| compound | space group | system | theory | remark | dissociation barrier of adsorbed CH4 (r2SCAN) [eV] | r²SCAN barrier height E_b for dissociative chemisorption of gaseous CH4 [eV] | CH4 dissociation TS energy (r2SCAN) [eV] |
|---|---|---|---|---|---|---|---|
| Ga2Te3 | No. 9 | (010) facet | r2SCAN | on (010), C next to Ga, H to Ga and Te | 1.71 | 1.611 | 1.61 |
| Y5Ge4 | No. 64 | (100) facet | r2SCAN | on (100), C next to Y, H to Ge and Y | 0.88 | 0.665 | 0.67 |